First-principles data

crystal  symmetry  system  functional  γ [mJ/(mol K²)]
(0 0 1) B19′ TiNi surface  -  slab thickness = 4.6 Å  PBEsol+DMFT  4.476
NiYSb  No. 194  same cell size and shape as YNiAs  PBEsol+DMFT  3.606